Calculated properties

## Cd4Te5Zn (space group R3m, #160)
r2SCAN and r2SCAN+rVV10 results
largest linear electro-optic coefficient: 6.45 pm/V
largest product of the cubed refractive index and the Pockels coefficient: 136 pm/V
largest electro-optic n³r normalised to the permittivity along the field: 13.0 pm/V

## Zn2TiON2 (space group P63mc)
r2SCAN, of the electrons alone, at long wavelengths results
Δn: 0.062
optical refractive index: 2.471

## BaLa4Se5 (space group C2/m, #12)
r2SCAN+rVV10 results
minimum La–Se interatomic distance: 3.02 angstrom
minimum Ba–Se interatomic distance: 3.16 angstrom

## HfO9Sr3V2 (space group C2, #5)
r2SCAN+U and HSE06 results
remark: signs depend on the cell's orientation
piezoelectric charge coefficient d34: 11.1 pC/N
piezoelectric charge coefficient d36: 5.9 pC/N

## Ti2WZr (space group P4/mmm, #123)
DFT-r2SCAN results
ρ: 8.482 g/cm3
average nearest-neighbor distance ⟨dNN⟩: 2.797 angstrom
unit-cell edge length a: 3.245 angstrom
cell length c: 6.893 angstrom
⟨dNN⟩ (W site, 8-fold coordination): 2.716 angstrom

## Pd4Sn3Sr2Y (space group P-4m2, #115)
DFT-r2SCAN results
N_4d(EF) of Sr in states/(eV·Sr atom): 0.43
N_4d(EF) of Y in states/(eV·Y atom): 0.57
N_4d(EF) of Pd in states/(eV·Pd atom): 0.21
N_5s(EF) of Sn in states/(eV·Sn atom): 0.040
N_5p(EF) of Sn in states/(eV·Sn atom): 0.55

## C26H20N2S6 (space group P-1, #2)
r2SCAN+rVV10 results
energy above hull (E_hull): 161 meV atom⁻¹
E_coh: 5.09 eV/atom
ρ: 1.59 g/cm3

## O7P2Te (space group P-1, #2)
r2SCAN+rVV10 results
% change in a per 1% change in cell volume: 0.24
relative change in lattice constant b (%) for a volume expansion of 1%: 0.22
percentage lattice strain Δc/c at 1% volume dilatation: 0.46

## scheelite-type INaO4
DFT-r2SCAN results
sodium phonon band centre: 144 cm⁻¹
iodine phonon band centre: 230 cm⁻¹
oxygen phonon band centre: 419 cm⁻¹

## AlLu2O7Ta (space group Cmcm, #63)
DFT-r2SCAN results
electron effective mass m*: 0.39 m_e

## WC-type CMo, -0.75% (0001) biaxial strain
DFT-PBEsol results
average DOS within approximately ±0.2 eV of the Fermi level: 0.209 states/eV per atom
Fermi velocity averaged over the Fermi surface: 5.708 10⁵ m/s
elastic strain energy: 2.935 meV atom⁻¹
mean in-plane stress (negative in compression): -6.316 GPa

## Co5Fe (space group P-3m1, #164)
DFT-r2SCAN results
450 nm reflectance: 53 %
550 nm reflectance: 49 %
633 nm reflectance: 51 %
650 nm reflectance: 52 %